Nd3GaO6 [Cmc21]
functional: r2SCAN
cell volume (40 atoms): 598.0 Å³

monoclinic Pt2TiGe3 [Pm]
functional: HSE03
cell volume: 100.9 Å³
number of formula units Z: 1

tetragonal CuSr2LiO4 [P4/mmm]
functional: SG4
cell volume (Z = 1): 103.9 Å³

orthorhombic SiSn [Imm2]
functional: WC
cell volume: 226.3 Å³
number of atoms in the cell: 8